r2SCAN meta-GGA gives the Ba-Ag-Au compound Ba5AgAu4 in #123 a shortest Ba–Au distance of 3.43 Å and a shortest Ba–Ag distance of 3.52 Å.

r2SCAN meta-GGA predicts that the Ti-Rh-Cu compound TiRhCu in #15 has a shortest Ti–Rh distance of 2.51 Å and a smallest copper–copper separation d_min of 2.52 Å.

r2SCAN meta-GGA gives CdTcO4Br in C2/m a shortest Tc–O distance of 1.71 Å, a shortest Cd–O distance of 2.31 Å and a shortest Cd–Br distance of 2.65 Å.

r²SCAN+rVV10 predicts that rubidium magnesium tin chloride (Rb4Mg3SnCl12) in #229 has a shortest Mg–Cl distance of 2.40 Å, a shortest Sn–Cl distance of 2.71 Å and a shortest Rb–Cl distance of 3.62 Å.

r²SCAN+rVV10 predicts that gold(I) fluoride (AuF) in #11 has a shortest Au–F distance of 2.14 Å.

r²SCAN+rVV10 predicts that C16H14Cu2I2N4S2 in P21/c has a shortest C–H distance of 1.08 Å, a shortest C–N distance of 1.33 Å, a smallest carbon–carbon separation d_min of 1.38 Å, a shortest C–S distance of 1.75 Å, a shortest Cu–N distance of 1.94 Å and a shortest Cu–I distance of 2.50 Å.

r²SCAN+rVV10 predicts that potassium tantalum arsenide (K7TaAs4) in #31 has a shortest Ta–As distance of 2.48 Å, a shortest K–As distance of 3.14 Å and a smallest potassium–potassium separation d_min of 3.22 Å.

r2SCAN meta-GGA gives the Ca-Co-Sn compound Ca3Co4Sn13 in #223 a shortest Co–Sn distance of 2.59 Å, a smallest tin–tin separation d_min of 3.03 Å and a shortest Ca–Sn distance of 3.30 Å.

r²SCAN+rVV10 gives C16H13N3O6S in #2 a shortest O–S distance of 1.44 Å.

r²SCAN+rVV10 gives the Sr-Pt-Bi compound SrPtBi2 in #63 a shortest Pt–Bi distance of 2.69 Å and a shortest Sr–Bi distance of 3.52 Å.

r²SCAN+rVV10 predicts that potassium gadolinium manganese sulfide (KGdMnS3) in #63 has a shortest Mn–S distance of 2.34 Å, a shortest Gd–S distance of 2.77 Å and a shortest K–S distance of 3.22 Å.

r2SCAN meta-GGA predicts that La(CN2)Cl in P21/m has a shortest C–N distance of 1.21 Å, a shortest La–N distance of 2.56 Å and a shortest La–Cl distance of 3.05 Å.

r2SCAN meta-GGA predicts that the Pt-Zn compound PtZn4 in #229 has a shortest Pt–Zn distance of 2.48 Å.

r2SCAN meta-GGA gives the Sr-Mg-Cu compound SrMg2Cu4 in #140 a smallest copper–copper separation d_min of 2.47 Å, a shortest Mg–Cu distance of 2.65 Å and a shortest Sr–Cu distance of 3.28 Å.

r²SCAN+rVV10 predicts that neptunium antimonide (NpSb) in #225 has a shortest Np–Sb distance of 3.16 Å.

r2SCAN meta-GGA gives the Mn-Au-In compound Mn2Au8In in #12 a shortest Mn–Au distance of 2.80 Å and a shortest Au–In distance of 2.91 Å.

r2SCAN meta-GGA gives ordered Na1.5Li0.5TiSe3 in #12 a shortest Ti–Se distance of 2.57 Å, a shortest Li–Se distance of 2.74 Å and a shortest Na–Se distance of 2.86 Å.

r2SCAN meta-GGA predicts that the Ca-Zn-Sn compound Ca2ZnSn in #38 has a shortest Zn–Sn distance of 2.71 Å, a shortest Ca–Sn distance of 3.28 Å and a shortest Ca–Zn distance of 3.28 Å.

r2SCAN meta-GGA predicts that BaHf(PO4)2 in C2/m has a shortest P–O distance of 1.51 Å, a shortest Hf–O distance of 2.02 Å and a shortest Ba–O distance of 2.83 Å.

r2SCAN meta-GGA predicts that the Ni-Ru-Al compound Ni4RuAl5 in #123 has a shortest Ni–Al distance of 2.49 Å and a shortest Ru–Al distance of 2.53 Å.

r2SCAN meta-GGA gives the V-W-Mo compound VW4Mo in #12 a shortest V–W distance of 2.70 Å and a shortest W–Mo distance of 2.72 Å.

r²SCAN+rVV10 gives Na2MnHf2Te6 in C2/m a shortest Hf–Te distance of 2.88 Å, a shortest Mn–Te distance of 2.92 Å and a shortest Na–Te distance of 3.16 Å.

r2SCAN meta-GGA gives yttrium copper tungsten oxide (Y5CuW8O32) in #5 a shortest W–O distance of 1.75 Å, a shortest Cu–O distance of 2.13 Å and a shortest Y–O distance of 2.18 Å.

r²SCAN+rVV10 gives C28H28N2O8 in P-1 a shortest C–H distance of 1.08 Å, a shortest C–O distance of 1.21 Å, a shortest C–N distance of 1.33 Å and a smallest carbon–carbon separation d_min of 1.39 Å.